## Nb2PtAu (space group I4/mmm)
r2SCAN meta-GGA results
EFG Vzz (Nb): 2.07 ×10²¹ V/m²
EFG asymmetry parameter η at the Nb site: 0.00
Nb quadrupolar coupling constant CQ (absolute value): 16.0 MHz
highest-frequency Nb NQR line: 2.67 MHz

## SrCo2(PO4)2·2H2O (space group C2/m)
r2SCAN+U results
EFG Vzz (Sr): -3.57 ×10²¹ V/m²
EFG asymmetry parameter η at the Sr site: 0.72
Sr quadrupolar coupling constant CQ (absolute value): 26.3 MHz
highest-frequency Sr NQR line: 4.20 MHz
EFG Vzz (Co): 10.4 ×10²¹ V/m²
EFG asymmetry parameter η at the Co site: 0.83

## Cs4AuIBr2 (space group P2/m)
r2SCAN+rVV10 results
EFG Vzz (I): -0.85 ×10²¹ V/m²
EFG asymmetry parameter η at the I site: 0.81
I quadrupolar coupling constant CQ (absolute value): 14.1 MHz
highest-frequency I NQR line: 3.86 MHz

## YMgPd4Al2 (space group R-3m)
r2SCAN meta-GGA results
EFG Vzz (Al): 1.97 ×10²¹ V/m²
EFG asymmetry parameter η at the Al site: 0.00
Al quadrupolar coupling constant CQ (absolute value): 6.99 MHz
highest-frequency Al NQR line: 2.10 MHz

## PrRu4As12 (space group Im-3)
r2SCAN meta-GGA results
EFG Vzz (Pr): 0.00 ×10²¹ V/m²
EFG Vzz (Ru): 6.71 ×10²¹ V/m²
EFG asymmetry parameter η at the Ru site: 0.00
Ru quadrupolar coupling constant CQ (absolute value): 74.6 MHz
highest-frequency Ru NQR line: 22.4 MHz
EFG Vzz (As): -14.1 ×10²¹ V/m²

## HgPdSe2 (space group C2/m)
r2SCAN+rVV10 results
EFG Vzz (Se): 15.9 ×10²¹ V/m²
EFG asymmetry parameter η at the Se site: 0.00

## GeV4Se8 (space group Imm2)
r2SCAN meta-GGA results
EFG Vzz (Ge): -0.38 ×10²¹ V/m²
EFG asymmetry parameter η at the Ge site: 0.69
Ge quadrupolar coupling constant CQ (absolute value): 1.82 MHz
highest-frequency Ge NQR line: 0.292 MHz

## KTlTaBr6 (space group P-31c)
r2SCAN+rVV10 results
EFG Vzz (K): 0.70 ×10²¹ V/m²
EFG asymmetry parameter η at the K site: 0.46
K quadrupolar coupling constant CQ (absolute value): 1.02 MHz
highest-frequency K NQR line: 0.528 MHz
EFG Vzz (Tl): 7.20 ×10²¹ V/m²
EFG asymmetry parameter η at the Tl site: 0.22

## CaPd6Sn4 (space group P-6m2)
r2SCAN meta-GGA results
EFG Vzz (Ca): -1.00 ×10²¹ V/m²
EFG asymmetry parameter η at the Ca site: 0.00
Ca quadrupolar coupling constant CQ (absolute value): 0.991 MHz
highest-frequency Ca NQR line: 0.212 MHz

## Y3In4 (space group R-3)
r2SCAN meta-GGA results
EFG Vzz (Y): -2.55 ×10²¹ V/m²
EFG asymmetry parameter η at the Y site: 0.88

## TaFe2B (space group Cmcm)
r2SCAN meta-GGA results
EFG Vzz (B): -0.09 ×10²¹ V/m²
EFG asymmetry parameter η at the B site: 0.97
B quadrupolar coupling constant CQ (absolute value): 0.086 MHz
highest-frequency B NQR line: 0.049 MHz

## CsTl(SO4)2 (space group R-3)
r2SCAN meta-GGA results
EFG Vzz (S): -2.65 ×10²¹ V/m²
EFG asymmetry parameter η at the S site: 0.00
S quadrupolar coupling constant CQ (absolute value): 4.45 MHz
highest-frequency S NQR line: 2.22 MHz